{"formula": "Y2PdCu2", "sg": "C2/m", "xc": "r2SCAN", "imaginary part of the dielectric constant due to interband transitions at 0.5 eV": 72, "imaginary part of the dielectric constant due to interband transitions at 0.75 eV": 50, "imaginary part of the dielectric constant due to interband transitions at 1 eV": 40, "imaginary part of the dielectric constant due to interband transitions at 1.25 eV": 28, "imaginary part of the dielectric constant due to interband transitions at 1.5 eV": 22, "imaginary part of the dielectric constant due to interband transitions at 2 eV": 13}
{"formula": "triclinic RuAlSi", "sg": "P-1, No. 2", "xc": "r2SCAN", "imaginary part of the dielectric constant due to interband transitions at 0.5 eV": 0.09, "imaginary part of the dielectric constant due to interband transitions at 0.75 eV": 4.9, "imaginary part of the dielectric constant due to interband transitions at 1 eV": 5.0, "imaginary part of the dielectric constant due to interband transitions at 1.25 eV": 7.4, "imaginary part of the dielectric constant due to interband transitions at 1.5 eV": 12, "imaginary part of the dielectric constant due to interband transitions at 2 eV": 11}
{"formula": "tetragonal ZrCoBN", "sg": "P4/nmm, No. 129", "xc": "r2SCAN", "imaginary part of the dielectric constant due to interband transitions at 0.5 eV": 10, "imaginary part of the dielectric constant due to interband transitions at 0.75 eV": 17, "imaginary part of the dielectric constant due to interband transitions at 1 eV": 7.9, "imaginary part of the dielectric constant due to interband transitions at 1.25 eV": 10, "imaginary part of the dielectric constant due to interband transitions at 1.5 eV": 11, "imaginary part of the dielectric constant due to interband transitions at 2 eV": 17}
{"formula": "orthorhombic YMgB4", "sg": "Pbam, No. 55", "xc": "r2SCAN", "imaginary part of the dielectric constant due to interband transitions at 0.5 eV": 16, "imaginary part of the dielectric constant due to interband transitions at 0.75 eV": 11, "imaginary part of the dielectric constant due to interband transitions at 1 eV": 11, "imaginary part of the dielectric constant due to interband transitions at 1.25 eV": 9.9, "imaginary part of the dielectric constant due to interband transitions at 1.5 eV": 11, "imaginary part of the dielectric constant due to interband transitions at 2 eV": 9.6}
{"formula": "In15GaBi4", "sg": "P4/mmm", "xc": "r2SCAN+rVV10", "imaginary part of the dielectric constant due to interband transitions at 3 eV": 9.1, "imaginary part of the dielectric constant due to interband transitions at 5 eV": 1.6}
{"formula": "cubic La4RhAl12", "sg": "Im-3m, No. 229", "xc": "r2SCAN", "imaginary part of the dielectric constant due to interband transitions at 0.5 eV": 68, "imaginary part of the dielectric constant due to interband transitions at 0.75 eV": 39, "imaginary part of the dielectric constant due to interband transitions at 1 eV": 44, "imaginary part of the dielectric constant due to interband transitions at 1.25 eV": 34, "imaginary part of the dielectric constant due to interband transitions at 1.5 eV": 28, "imaginary part of the dielectric constant due to interband transitions at 2 eV": 27}
{"formula": "tetragonal Au3GeSb2", "sg": "I4/mmm, No. 139", "xc": "r2SCAN", "imaginary part of the dielectric constant due to interband transitions at 3 eV": 7.4, "imaginary part of the dielectric constant due to interband transitions at 5 eV": 3.6}
{"formula": "tetragonal Sc3RuAl2", "sg": "P4/mmm, No. 123", "xc": "r2SCAN", "imaginary part of the dielectric constant due to interband transitions at 0.5 eV": 18, "imaginary part of the dielectric constant due to interband transitions at 0.75 eV": 14, "imaginary part of the dielectric constant due to interband transitions at 1 eV": 16, "imaginary part of the dielectric constant due to interband transitions at 1.25 eV": 19, "imaginary part of the dielectric constant due to interband transitions at 1.5 eV": 24, "imaginary part of the dielectric constant due to interband transitions at 2 eV": 29}